First-principles data

We ran r²SCAN+rVV10 on EuRbI3 (space group Cmcm, no. 63) and found that its rms displacement of Rb along the a axis at 298 K is 0.168 Å, its r.m.s. amplitude of vibration of rubidium parallel to the b axis at 298 K is 0.211 Å, its square root of the c-axis mean-square displacement (MSD) of Rb at 298 K is 0.202 Å, its rms displacement of Eu along the a axis at 298 K is 0.137 Å, its r.m.s. amplitude of vibration of europium parallel to the b axis at 298 K is 0.160 Å and its square root of the c-axis mean-square displacement (MSD) of Eu at 298 K is 0.152 Å.